Calculated properties

Crystal & Space group & Method & Remark & Result \\
\hline
monoclinic ZrAs$_{2}$Te & Pm & r2SCAN+rVV10 & elastically unstable & elastic constant (C44) -0.6 GPa; elastic constant (C55) 7.4 GPa; elastic constant (C66) 75.7 GPa; elastic constant (C15) 1.8 GPa; elastic constant (C25) 0.6 GPa; elastic constant (C35) -0.6 GPa \\
monoclinic barium sulphite (BaSO$_{3}$) & Pm & r²SCAN & - & elastic constant (C46) 1.5 GPa \\
Cr4Ga & I4/m & r²SCAN & - & elastic constant (C16) 22.9 GPa \\
tetragonal MgPd$_{5}$As & P4/mmm & r²SCAN & - & elastic constant (C11) 207 GPa; elastic constant (C12) 130 GPa; elastic constant (C13) 116 GPa; elastic constant (C33) 210 GPa; elastic constant (C44) 66.1 GPa; elastic constant (C66) 81.6 GPa \\
tetragonal VFe$_{2}$Ni$_{9}$ & P4/mmm & r²SCAN & - & elastic constant (C11) 316 GPa; elastic constant (C12) 174 GPa; elastic constant (C13) 175 GPa; elastic constant (C33) 316 GPa; elastic constant (C44) 149 GPa; elastic constant (C66) 149 GPa \\
Mg4Cu2Ga5 & P2/m & r²SCAN & - & elastic constant (C44) 34.3 GPa; elastic constant (C55) 38.1 GPa; elastic constant (C66) 33.6 GPa; elastic constant (C15) -9.3 GPa; elastic constant (C25) 2.6 GPa; elastic constant (C35) 5.0 GPa \\
orthorhombic Ca$_{2}$InGaO$_{5}$ & Cmc2$_{1}$ & r²SCAN & - & elastic constant (C11) 278 GPa; elastic constant (C12) 87.4 GPa; elastic constant (C13) 62.2 GPa; elastic constant (C22) 227 GPa; elastic constant (C23) 98.9 GPa; elastic constant (C33) 161 GPa \\
orthorhombic La$_{2}$Zn$_{3}$Ge$_{6}$ & Cmcm & r²SCAN & - & elastic constant (C11) 146 GPa; elastic constant (C12) 47.2 GPa; elastic constant (C13) 38.7 GPa; elastic constant (C22) 140 GPa; elastic constant (C23) 49.0 GPa; elastic constant (C33) 146 GPa \\
triclinic CoV$_{3}$(PO$_{4}$)$_{4}$ & P1 & r2SCAN+U & - & elastic constant (C11) 114 GPa; elastic constant (C12) 10.6 GPa; elastic constant (C13) 32.3 GPa; elastic constant (C22) 164 GPa; elastic constant (C23) 1.9 GPa; elastic constant (C33) 129 GPa \\
orthorhombic WMoRhIr & Pmmm & r²SCAN & - & elastic constant (C11) 470 GPa; elastic constant (C12) 217 GPa; elastic constant (C13) 289 GPa; elastic constant (C22) 559 GPa; elastic constant (C23) 212 GPa; elastic constant (C33) 466 GPa \\
Y3IrPt2In3 & P-62m & r²SCAN & - & elastic constant (C11) 156 GPa; elastic constant (C12) 95.5 GPa; elastic constant (C13) 97.5 GPa; elastic constant (C33) 124 GPa; elastic constant (C44) 47.5 GPa \\
orthorhombic Ho$_{5}$Pd$_{2}$In$_{4}$ & Pbam & r²SCAN & - & elastic constant (C11) 119 GPa; elastic constant (C12) 47.7 GPa; elastic constant (C13) 57.9 GPa; elastic constant (C22) 138 GPa; elastic constant (C23) 56.6 GPa; elastic constant (C33) 99.0 GPa \\
monoclinic Ca$_{2}$LaTaO$_{6}$ & Pc & r²SCAN & - & elastic constant (C44) 75.3 GPa; elastic constant (C55) 65.0 GPa; elastic constant (C66) 70.1 GPa; elastic constant (C15) 0.1 GPa; elastic constant (C25) -16.1 GPa; elastic constant (C35) 16.4 GPa \\
orthorhombic LaBS$_{3}$ & Pna2$_{1}$ & r²SCAN & - & elastic constant (C44) 37.2 GPa; elastic constant (C55) 31.7 GPa; elastic constant (C66) 25.4 GPa \\
NaSn2 & C2/m & r²SCAN & - & elastic constant (C46) 0.0 GPa \\
CuC10N2H6I4Br2 & P-1 & r2SCAN+rVV10 & - & elastic constant (C44) 6.6 GPa; elastic constant (C55) 9.3 GPa; elastic constant (C66) 5.8 GPa; elastic constant (C14) -0.3 GPa; elastic constant (C15) -7.6 GPa; elastic constant (C16) -4.1 GPa \\
monoclinic SrCa$_{6}$La & C2/m & r²SCAN & - & elastic constant (C46) -0.5 GPa \\
rhombohedral MgZn$_{12}$Ga$_{6}$ & R$\bar{3}$ & r²SCAN & elastically unstable & elastic constant (C11) 80.0 GPa; elastic constant (C12) 68.0 GPa; elastic constant (C13) 75.2 GPa; elastic constant (C33) 81.5 GPa; elastic constant (C44) 27.6 GPa; elastic constant (C14) -6.3 GPa \\
Hf4GaSi3 & Pmm2 & r²SCAN & - & elastic constant (C44) 72.8 GPa; elastic constant (C55) 86.4 GPa; elastic constant (C66) 159 GPa \\
monoclinic V$_{6}$O$_{5}$F$_{19}$ & Cm & r2SCAN+U+rVV10 and HSE06 & - & elastic constant (C11) 73.9 GPa; elastic constant (C12) 13.4 GPa; elastic constant (C13) 28.4 GPa; elastic constant (C22) 30.3 GPa; elastic constant (C23) 16.1 GPa; elastic constant (C33) 94.8 GPa \\
rhombohedral YAgAl$_{4}$Ge$_{2}$ & R$\bar{3}$m & r²SCAN & - & elastic constant (C11) 161 GPa; elastic constant (C12) 57.8 GPa; elastic constant (C13) 43.9 GPa; elastic constant (C33) 156 GPa; elastic constant (C44) 49.4 GPa; elastic constant (C14) 12.0 GPa \\
monoclinic CuCo$_{3}$(PO$_{4}$)$_{4}$ & Pm & r2SCAN+U & - & elastic constant (C46) 15.3 GPa \\
Ba5SrBi4 & C2/m & r2SCAN+rVV10 & - & elastic constant (C11) 34.4 GPa; elastic constant (C12) 23.1 GPa; elastic constant (C13) 9.7 GPa; elastic constant (C22) 45.3 GPa; elastic constant (C23) 17.8 GPa; elastic constant (C33) 54.0 GPa \\
orthorhombic Dy$_{2}$Ni$_{2}$Al & Immm & r²SCAN & - & elastic constant (C11) 163 GPa; elastic constant (C12) 67.2 GPa; elastic constant (C13) 83.5 GPa; elastic constant (C22) 167 GPa; elastic constant (C23) 57.9 GPa; elastic constant (C33) 141 GPa \\
monoclinic TlAgV$_{2}$O$_{6}$ & C2/c & r²SCAN & - & elastic constant (C11) 59.2 GPa; elastic constant (C12) 37.9 GPa; elastic constant (C13) 37.0 GPa; elastic constant (C22) 51.2 GPa; elastic constant (C23) 30.2 GPa; elastic constant (C33) 100 GPa \\
cubic Ti$_{6}$Pt$_{7}$Al$_{16}$ & Fm$\bar{3}$m & r²SCAN & - & elastic constant (C11) 224 GPa; elastic constant (C12) 117 GPa; elastic constant (C44) 94.7 GPa \\
monoclinic BaW$_{2}$TeO$_{9}$ & P2$_{1}$ & r²SCAN & - & elastic constant (C44) 40.7 GPa; elastic constant (C55) 30.8 GPa; elastic constant (C66) 32.7 GPa; elastic constant (C15) 0.7 GPa; elastic constant (C25) 0.5 GPa; elastic constant (C35) -0.6 GPa \\
triclinic C$_{6}$H$_{12}$Li$_{2}$O$_{12}$S$_{2}$ & P$\bar{1}$ & r2SCAN+rVV10 & - & elastic constant (C45) 3.5 GPa; elastic constant (C46) -0.5 GPa; elastic constant (C56) -1.7 GPa \\
orthorhombic Ta$_{3}$WRu$_{2}$ & Imma & r²SCAN & - & elastic constant (C11) 415 GPa; elastic constant (C12) 197 GPa; elastic constant (C13) 205 GPa; elastic constant (C22) 409 GPa; elastic constant (C23) 195 GPa; elastic constant (C33) 413 GPa \\
Ca2ScZn3 & Cmmm & r²SCAN & - & elastic constant (C44) 38.5 GPa; elastic constant (C55) 40.2 GPa; elastic constant (C66) 15.1 GPa \\
orthorhombic Ca$_{4}$PdZn$_{3}$ & Pmm2 & r²SCAN & - & elastic constant (C44) 21.8 GPa; elastic constant (C55) 19.1 GPa; elastic constant (C66) 26.2 GPa \\
Al2CTe & I-42d & r²SCAN & - & elastic constant (C11) 160 GPa; elastic constant (C12) 54.4 GPa; elastic constant (C13) 75.8 GPa; elastic constant (C33) 135 GPa; elastic constant (C44) 86.8 GPa; elastic constant (C66) 64.0 GPa \\